Calculations on ordered CdTe0.75Se0.25 in Pmm2, #25 with r2SCAN yield a mh* (Fröhlich model) of 0.46 m0 and a Fröhlich effective mass for electrons of 0.092 m0.